DFT results

With AM05, we obtain for WRuCu (No. 107) a unit cell volume (Z = 2) of 80.93 Å³.

With SCAN0, we obtain for KLiMgSe<sub>2</sub> (No. 119) a unit cell volume (Z = 2) of 246.5 Å³ and a volume per atom of 24.65 Å³.

Calculations on HfZr2C (Cmmm) with r2SCAN yield a unit cell volume of 149.8 Å³, a number of formula units Z of 2 and a volume per atom of 18.73 Å³.

Calculations on In2GaSeS3 (P3m1) with rev-vdW-DF2 yield a cell volume (Z = 1) of 176.2 Å³ and a volume per atom of 25.17 Å³.

Calculations on RbTbSe<sub>4</sub> (No. 125) with r2SCAN yield a unit-cell volume (Z = 2) of 340.7 Å³.

With r2SCAN, we obtain for Sc<sub>6</sub>InGaN<sub>8</sub> (No. 5) a cell volume of 364.9 Å³ and a number of formula units Z of 2.

With r2SCAN, we obtain for RhGe<sub>4</sub> (No. 152) a unit cell volume of 262.0 Å³ and a number of atoms in the cell of 15.

Calculations on Cr<sub>2</sub>Pt<sub>3</sub> (No. 139) with PBEsol yield a volume of the conventional unit cell (10 atoms) of 135.0 Å³.

With SevenNet-l3i5 (machine-learned potential), we obtain for ordered BeSiP<sub>0.5</sub>As<sub>1.5</sub> (No. 5) a unit-cell volume (16 atoms) of 299.7 Å³ and a volume per atom of 18.73 Å³.

Calculations on ordered Sc<sub>0.5</sub>Ga<sub>0.5</sub>N (No. 115) with PET-OMat-S (machine-learned potential) yield a unit-cell volume (4 atoms) of 52.91 Å³.

With r2SCAN, we obtain for Hf<sub>2</sub>(CN<sub>2</sub>)N<sub>2</sub> (No. 71) a conventional cell volume (14 atoms) of 205.8 Å³ and a volume per atom of 14.70 Å³.

With r2SCAN, we obtain for Ti<sub>5</sub>O<sub>2</sub> (No. 15) a unit cell volume (28 atoms) of 362.3 Å³ and a volume per atom of 12.94 Å³.

Calculations on La4Cu3Ge2O6 (C2/m) with r2SCAN yield a unit cell volume of 958.8 Å³ and a number of atoms in the cell of 60.

With r²SCAN+U, we obtain for Na<sub>3</sub>LaMn<sub>3</sub>O<sub>3</sub>(AsO<sub>4</sub>)<sub>3</sub> (No. 176) a unit-cell volume of 658.5 Å³ and a number of formula units Z of 2.

With PBEsol, we obtain for HfRhPt (No. 44) a volume of the conventional unit cell (Z = 2) of 96.96 Å³.

Calculations on Mn2CrO4 (Fd-3m) with r²SCAN+U yield a volume of the conventional unit cell (Z = 8) of 625.5 Å³.

Calculations on Ti<sub>2</sub>Ag (No. 139) with HSE06 yield a unit-cell volume of 102.7 Å³ and a number of atoms in the cell of 6.

With LDA, we obtain for δ′-niobium nitride (No. 194) a cell volume of 41.03 Å³ and a number of formula units Z of 2.

With PBEsol, we obtain for YSc5N6 (P-3m1) a volume of the unit cell of 140.3 Å³, a number of formula units Z of 1 and a volume per atom of 11.69 Å³.

Calculations on Pt<sub>2</sub>HfSi (No. 11) with PBEsol yield a volume of the conventional unit cell of 133.3 Å³, a number of formula units Z of 2 and a volume per atom of 16.67 Å³.

With r²SCAN+rVV10, we obtain for CaHf<sub>3</sub>O<sub>6</sub>F<sub>2</sub> (No. 13) a cell volume V of 284.9 Å³ and a number of formula units Z of 2.

Calculations on AgCuBi (I4/mmm) with PBEsol yield a cell volume (Z = 4) of 233.8 Å³.

Calculations on Al3C (P21/c) with r2SCAN yield a unit cell volume of 1106 Å³ and a number of atoms in the cell of 80.

With HISS, we obtain for CuAgZnSiSTe<sub>3</sub> (No. 1) a conventional cell volume (Z = 1) of 205.8 Å³ and a volume per atom of 25.72 Å³.

Calculations on Rb2BeCo2S4 (P42/nnm) with r2SCAN yield a conventional cell volume of 399.6 Å³ and a number of formula units Z of 2.

Calculations on Y<sub>2</sub>Ni<sub>2</sub>Au (No. 65) with PET-OMat-S (machine-learned potential) yield a unit cell volume (Z = 2) of 193.2 Å³.

Calculations on NaSrCdBi (F-43m) with HSE06 yield a unit cell volume of 501.5 Å³ and a number of formula units Z of 4.

With PET-OMat-S (machine-learned potential), we obtain for Sc<sub>2</sub>Au<sub>4</sub>ZnGa (No. 166) a unit cell volume (hexagonal axes) of 431.5 Å³ and a number of formula units Z of 3.

Calculations on MgCuF<sub>3</sub> (No. 10) with PET-MAD-S 1.6 (machine-learned potential) yield a conventional cell volume (Z = 1) of 61.30 Å³ and a volume per atom of 12.26 Å³.

Calculations on orthorhombic MnCoGe with r2SCAN yield a conventional cell volume (12 atoms) of 155.7 Å³ and a volume per atom of 12.97 Å³.

Calculations on Be<sub>4</sub>Te<sub>3</sub>Se (No. 215) with r2SCAN yield a volume of the unit cell of 170.3 Å³, a number of formula units Z of 1 and a volume per atom of 21.28 Å³.

Calculations on CaCuCl<sub>4</sub> (No. 140) with AM05 (remark: doubtful) yield a unit-cell volume (24 atoms) of 542.4 Å³.